Simulation summary

DFT-LDA predicts that C [R-3m] (remark: doubtful: the cell's symmetry or starting geometry may have kept it from a lower structure) has a unit cell volume (hexagonal axes, 12 atoms) of 106.2 Å³.
r2SCAN meta-GGA predicts that TlOCl [P4/nmm] has a cell volume V of 103.4 Å³, a number of formula units Z of 2 and a volume per atom of 17.24 Å³.